Cu₃Ni in Cmmm
functional: PET-OMat-S (machine-learned potential)
energy relative to the I4/mmm structure: -2.07 meV/atom